Computed values

Ti₃Co₂Ga [P4/mmm] by r2SCAN => magnetic moment per atom 0.48 μB per atom